Computed values

Formula  Space group  Theory  Result
Ag2RaO4  I4_1/a  r2SCAN  quadrupole coupling size (O) 8.48 MHz; highest NQR line (O) 2.31 MHz
CuNi2Mg3  Cmmm  r2SCAN  quadrupole coupling size (Cu) 8.71 MHz; highest NQR line (Cu) 4.36 MHz
PtNiCaSi2  I-4m2  r2SCAN  quadrupole coupling size (Ni) 1.90 MHz; highest NQR line (Ni) 0.949 MHz; field gradient Vzz (Si) 0.97 ×10²¹ V/m²
AlPd8Sb2  C2/m  r2SCAN  quadrupole coupling size (Sb) 79.7 MHz; highest NQR line (Sb) 23.8 MHz
yavapaiite-type BaTiP2O8  -  r2SCAN  quadrupole coupling size (Ti) 23.4 MHz; highest NQR line (Ti) 5.02 MHz; field gradient Vzz (P) -2.58 ×10²¹ V/m²; field gradient's asymmetry (P) 0.07
Ba2CaB2O6  R-3m  r2SCAN  quadrupole coupling size (Ca) 1.24 MHz; highest NQR line (Ca) 0.267 MHz; field gradient Vzz (B) 2.69 ×10²¹ V/m²; field gradient's asymmetry (B) 0.00; quadrupole coupling size (B) 2.64 MHz; highest NQR line (B) 1.32 MHz
In4Mg2CaBa  R-3m  r2SCAN  quadrupole coupling size (Ca) 0.933 MHz; highest NQR line (Ca) 0.200 MHz; field gradient Vzz (Mg) 1.50 ×10²¹ V/m²; field gradient's asymmetry (Mg) 0.00; quadrupole coupling size (Mg) 7.21 MHz; highest NQR line (Mg) 2.16 MHz
LaAu2GaAl  P4/nmm  r2SCAN  quadrupole coupling size (Ga) 2.05 MHz; highest NQR line (Ga) 1.03 MHz; field gradient Vzz (Al) -0.72 ×10²¹ V/m²; field gradient's asymmetry (Al) 0.00; quadrupole coupling size (Al) 2.54 MHz; highest NQR line (Al) 0.763 MHz
Sr6Sb2N  P2_1/c  r²SCAN+rVV10  quadrupole coupling size (N) 0.074 MHz; highest NQR line (N) 0.059 MHz
Zn2Cu15Sr2  R-3m  r2SCAN  quadrupole coupling size (Zn) 8.00 MHz; highest NQR line (Zn) 2.40 MHz
ReMnSr2N4  Pmmn  r2SCAN  quadrupole coupling size (Mn) 9.67 MHz; highest NQR line (Mn) 2.65 MHz; field gradient Vzz (Re) -12.4 ×10²¹ V/m²; field gradient's asymmetry (Re) 0.99; quadrupole coupling size (Re) 581 MHz; highest NQR line (Re) 154 MHz
AlGaAuCa  Cmc2_1  r2SCAN  quadrupole coupling size (Ga) 13.1 MHz; highest NQR line (Ga) 6.74 MHz; field gradient Vzz (Al) 1.49 ×10²¹ V/m²; field gradient's asymmetry (Al) 0.45; quadrupole coupling size (Al) 5.30 MHz; highest NQR line (Al) 1.53 MHz
NaTi2SbO6  P4mm  r2SCAN  quadrupole coupling size (Ti) 7.72 MHz; highest NQR line (Ti) 1.57 MHz; field gradient Vzz (Sb) -22.1 ×10²¹ V/m²; field gradient's asymmetry (Sb) 0.00; quadrupole coupling size (Sb) 290 MHz; highest NQR line (Sb) 87.0 MHz
Hg2NaO2Br  P6_222  r2SCAN  quadrupole coupling size (O) 8.13 MHz; highest NQR line (O) 2.31 MHz; field gradient Vzz (Br) -3.64 ×10²¹ V/m²; field gradient's asymmetry (Br) 0.58; quadrupole coupling size (Br) 27.2 MHz; highest NQR line (Br) 14.3 MHz
Ni2LaSi2N  I4/mmm  r2SCAN  quadrupole coupling size (Ni) 12.6 MHz; highest NQR line (Ni) 6.30 MHz; field gradient Vzz (Si) 0.25 ×10²¹ V/m²; field gradient's asymmetry (Si) 0.00; field gradient Vzz (N) 0.28 ×10²¹ V/m²; field gradient's asymmetry (N) 0.00
NiBi2O6  P4_2/mnm  r²SCAN+U  quadrupole coupling size (Ni) 3.74 MHz; highest NQR line (Ni) 1.99 MHz